First-principles data

| crystal | space group | method | interband ε2 (3 eV) | interband ε2 (5 eV) |
|---|---|---|---|---|
| Ca2Rh3Ir | P63/mmc | r2SCAN | 16 | 5.2 |